r²SCAN+rVV10 gives Cs2SrBr3Cl (Immm) an average QTAIM atomic volume of Cs of 42.1 Å3, an average QTAIM atomic volume of Sr of 18.0 Å3, an average QTAIM atomic volume of Br of 46.7 Å3 and an average QTAIM atomic volume of Cl of 36.1 Å3.
GW (G0W0 from r²SCAN) gives Ga<sub>2</sub>GeO<sub>8</sub>SiSr (No. 2) a calculated band-gap energy of 6.67 eV.
DFT (r2SCAN) predicts that Al<sub>3</sub>Ir<sub>2</sub>La (No. 12) has an average Bader charge of La of 1.57 e, an average Bader charge of Ir of -3.49 e and an average Bader charge of Al of 1.80 e.
DFT (r2SCAN) predicts that B<sub>8</sub>Cr<sub>2</sub>ScY (No. 26) has a shortest B–B bond length of 1.71 Å, a nearest-neighbour bond length d(Cr–B) of 2.24 Å, a nearest-neighbour bond length d(Sc–B) of 2.55 Å and a nearest-neighbour bond length d(Y–B) of 2.59 Å.
r²SCAN+rVV10 gives C<sub>9</sub>H<sub>10</sub>N<sub>4</sub>O<sub>4</sub> (No. 2) a nearest-neighbour bond length d(H–N) of 1.02 Å, a nearest-neighbour bond length d(C–H) of 1.08 Å, a nearest-neighbour bond length d(O–N) of 1.22 Å and a nearest-neighbour bond length d(C–N) of 1.29 Å.
DFT (r2SCAN) predicts that BaCa<sub>2</sub>CuSr (No. 123) has a plasma frequency of 2.72 eV, a Fermi velocity v<sub>F</sub> (rms) of 4.13 ×10⁵ m/s, a ρλ of 29.1 ×10⁻¹⁶ Ω m², a minimum plasma energy ħω_p of 2.66 eV, a ħω_p (max) of 2.75 eV and a product of bulk resistivity and mean free path (ρ<sub>0λ</sub>) along the optimal axis of 28.9 ×10⁻¹⁶ Ω m².
hybrid DFT (HSE06) gives a carbon interstitial in Si<sub>33.33</sub>O<sub>66.67</sub> glass (at.%) (avg. over sites) (remark: this method missed its lab check; a learned potential made the glass; HSE06 spreads holes too much in silica) a vertical level position in the gap measured from E<sub>V</sub>, charge change +2 to +1 of 4.91 eV, a vertical trap depth below the conduction band edge for q = +2 → +1 of 2.59 eV, a vertical level position in the gap measured from E<sub>V</sub>, charge change +1 to 0 of 4.20 eV, a vertical trap depth below the conduction band edge for q = +1 → 0 of 3.30 eV, a vertical level position in the gap measured from E<sub>V</sub>, charge change 0 to +1 of 1.25 eV and a vertical trap depth below the conduction band edge for q = 0 → +1 of 6.24 eV.
r²SCAN+rVV10 gives Ba<sub>4</sub>BiClTe<sub>2</sub> (No. 139) an electron effective mass of 0.37 m_0.
r²SCAN+rVV10 gives Ba<sub>5</sub>Bi<sub>2</sub>Ge (No. 62) a G of 15.9 GPa, an E-modulus of 39.4 GPa, a Poisson ratio of 0.24, a D<sub>calc</sub> of 5.84 g/cm3, an incompressibility K of 24.7 GPa and a Ranganathan–Ostoja-Starzewski anisotropy index of 0.40.
PBEsol+DMFT predicts that GaO<sub>3</sub>Ti (No. 161) has a highest long-lived on-site d-electron moment in the paramagnetic (PM) phase of 0.958 μB and an instantaneous d-shell moment (maximum over sites) of 1.313 μB.
vdW-DF2 predicts that Pb substituting for In in InNiF6 (R-3) (1 in 4) (remark: doubtful: the moment doesn't fit the electron count, so bands are partly filled on this k-mesh) has a total magnetization of the cell of 4.145 μB and a highest spin magnetic moment among all atomic sites of 1.154 μB.
r²SCAN+rVV10 predicts that C22H20N2O8 (P-1) has a second-order elastic constant C<sub>11</sub> of 24.5 GPa, a second-order elastic constant C<sub>12</sub> of 15.7 GPa, a second-order elastic constant C<sub>13</sub> of 12.6 GPa, a second-order elastic constant C<sub>22</sub> of 28.1 GPa, a second-order elastic constant C<sub>23</sub> of 16.0 GPa and a second-order elastic constant C<sub>33</sub> of 45.8 GPa.
r²SCAN+rVV10 predicts that lead(II) oxide (PbO) (No. 31) (T = 300 K) has a median speed of heat-carrying phonons along the lowest-κ direction of 1.0 km s⁻¹ and a median τ<sub>ph</sub> (heat carriers, lowest-κ direction) of 51 ps.
hybrid DFT (HSE06) gives OSc<sub>3</sub> (No. 193) a DOS within ~0.4 eV of E<sub>F</sub> of 0.709 states/eV per atom.
hybrid DFT (HSE06) gives a (111) surface slab of Ir<sub>3</sub>Rh (about 9 Å thick, with iron in place of the outermost rhodium) (remark: doubtful) a total magnetic moment per atom of 0.55 μ_B/atom.
DFT (r2SCAN) gives SrRu4Sn6 (I-42m) a bare intraband plasma frequency ħω_p of 1.17 eV, a minimum unscreened plasma energy over polarizations of 1.03 eV, a lowest bulk plasmon energy of 14.40 eV, a total solar absorptance of an opaque surface of 54 %, a luminous transmittance T<sub>lum</sub> for a 10 nm thin film of 25 % and a width of the hyperbolic frequency range of 0.00 eV.
r²SCAN with spin–orbit coupling gives Ni<sub>5</sub>Rh<sub>2</sub>Ta (No. 55) a magnetization due to electron spin of 0.39 T.
TPSS gives CoRuSi<sub>4</sub> (No. 166) a DOS within ~0.4 eV of E<sub>F</sub> of 0.397 states/eV per atom.
r²SCAN with HSE06 band edges predicts that Mo on Er's site in ErMoO4Cl (C2/m) (in the growth that favours it most) has a defect formation enthalpy with the Fermi energy at midgap of 1.37 eV.
PET-MAD, harmonic, on a structure that the potential relaxed and DFT didn't gives S<sub>2</sub>SrZn (No. 62) a lowest Γ-point optical phonon frequency from a machine-learned potential (negative if imaginary) of 39 1/cm, a highest zone-centre mode wavenumber from an ML force field neglecting LO/TO splitting of 365 1/cm, a lowest phonon frequency at cell-doubling wavevectors from a machine-learning potential (negative if imaginary) of 27 1/cm, a frequency of the most unstable phonon mode with a machine-learned interatomic potential (negative, or 0 if all modes are stable) of 0 1/cm, an upper limit of the phonon spectrum predicted by an ML potential of 370 1/cm and a MLIP-predicted mean phonon wavenumber of 173 1/cm.
DFT (r2SCAN) predicts that Ca<sub>2</sub>Pd<sub>2</sub>Pt (No. 15) has an average QTAIM atomic volume of Ca of 13.5 Å3, an average QTAIM atomic volume of Pd of 23.5 Å3 and an average QTAIM atomic volume of Pt of 28.5 Å3.
r²SCAN+D3(BJ) predicts that I<sub>6</sub>NbV (No. 162) (-1.5% uniaxial deformation along [11-20]) has a lattice constant c of 6.529 Å, a D<sub>calc</sub> of 5.261 g/cm3, a mean NN distance of 2.798 Å, a minimum first-shell distance around Nb of 2.790 Å, a distance from niobium to the furthest atom in its first coordination sphere of 2.801 Å and an avg. transverse strain ε<sub>T</sub> of 0.295 %.
r²SCAN+rVV10 predicts that B<sub>2</sub>BaS<sub>4</sub> (No. 167) has a hull distance of 32 meV/atom, an atomization energy per atom of 5.01 eV atom⁻¹ and a D<sub>calc</sub> of 2.84 g/cm3.
DFT (r2SCAN) predicts that Au<sub>8</sub>MgSn<sub>2</sub> (No. 71) has a Mg-site V<sub>zz</sub> of 0.25 ×10²¹ V/m², an EFG asymmetry parameter η at the Mg site of 0.86, an unsigned quadrupole coupling constant (QCC) of Mg of 1.18 MHz, a highest Mg NQR frequency of 0.320 MHz, a Sn-site V<sub>zz</sub> of -3.63 ×10²¹ V/m² and an EFG asymmetry parameter η at the Sn site of 0.49.
DFT (r2SCAN) predicts that Ca3TaN3 (Cmcm) (at 300 K) has a frequency ω at which the normalized cumulative κ<sub>L</sub> of 100 nm grains reaches 50% of 81 1/cm and a frequency ω at which the normalized cumulative κ<sub>L</sub> of 100 nm grains reaches 90% of 263 1/cm.
DFT (r2SCAN) predicts that AgF<sub>4</sub>Pd (No. 15) has an effective electron mass at 17° to the c direction of 3.1 m_0, an electron effective mass along b of 3.6 m_0 and a m<sub>e</sub>* (17° from a*) of 12 m_0.
hybrid DFT (HSE06) predicts that BaLuO<sub>8</sub>P<sub>2</sub> (No. 164) ((0001)-plane biaxial strain: +2%) has a DOS within ~0.4 eV of E<sub>F</sub> of 0.687 states/eV per atom, an energy difference ΔE with respect to the unstrained lattice of 5.663 meV/atom and an average in-plane stress (tensile positive) of 2.790 GPa.
DFT (r2SCAN) predicts that F<sub>5</sub>Tl<sub>2</sub>Tm (No. 71) has a Tl-site V<sub>zz</sub> of -0.71 ×10²¹ V/m² and an EFG asymmetry parameter η at the Tl site of 0.70.
r²SCAN+rVV10 gives PbSe<sub>2</sub>Sr (No. 123) a hull distance of 0.0 meV/atom, an atomization energy per atom of 4.15 eV atom⁻¹, a D<sub>calc</sub> of 6.34 g/cm3 and a spin-orbit-corrected formation energy per atom of -1.477 eV atom⁻¹.
r²SCAN with spin–orbit coupling predicts that conduction electrons in ordered W<sub>0.5</sub>Mo<sub>0.5</sub>Se<sub>2</sub> (No. 187) (remark: The undoped crystal's own electrons and holes change the coefficient by 10 μV/K or more up to 10¹⁸ per cm³ at 900 K, and the second set's often at heavier doping and lower temperature too. Those values hang on the gap, and on giving electrons and holes the same relaxation time. r2SCAN usually makes a gap too narrow. HSE06 gives these bands a gap of 1.30 eV) has a (S²σ/τ)_max at T = 300 K of 24 ×10¹⁰ W/(m K² s), a (S²σ/τ)_max at T = 600 K of 54 ×10¹⁰ W/(m K² s) and a (S²σ/τ)_max at T = 900 K of 73 ×10¹⁰ W/(m K² s).
MS-PBEl gives Al<sub>2</sub>ZnZr (No. 123) (remark: doubtful) a ⟨v<sub>F</sub>⟩ of 8.157 10⁵ m/s.
DFT (r2SCAN) gives Ag<sub>2</sub>Al<sub>2</sub>Ga (No. 166) a G of 41.0 GPa, an E-modulus of 107 GPa, a Poisson ratio of 0.31, a D<sub>calc</sub> of 6.78 g/cm3, an incompressibility K of 91.5 GPa and a Ranganathan–Ostoja-Starzewski anisotropy index of 0.20.